Calculations on Sn₂TiS₂Se₄ [P3̄m1, No. 164] with r²SCAN+D3(BJ) yield a cell parameter a of 3.701 Å, a c of 18.16 Å, a density of 5.127 g/cc, an average nearest-neighbor distance of 2.615 Å, a shortest bond length from Se to its first coordination sphere of 2.677 Å and a longest Se bond length in the first coordination shell of 2.678 Å.
With the study of adsorption in HSE06+D4 (starting from r²SCAN's structures), we obtain for a (104) slab of Ti₃PdAl₄ [P4/mmm, No. 123] a ΔE_ads of H (HSE06-D4) of -1.21 eV, a ΔE_ads of N (HSE06-D4) of -2.52 eV and a ΔE_H* − ΔE_N* at the HSE06-D4 level of 1.32 eV.